In2Al5As4P3 (space group R3m) | PBEsol | formation energy from the elements -0.38 eV atom⁻¹
In2SbAs (space group I-42d, tetragonal) | r2SCAN | formation energy from the elements -0.31 eV atom⁻¹
LuInB2O6 (space group R-3, rhombohedral) | r2SCAN | formation energy from the elements -2.80 eV atom⁻¹
AgScP2Se6 (space group P-31c, trigonal) | MACE-MPA-0+D3(BJ) (machine-learned potential) | formation energy from the elements -0.55 eV atom⁻¹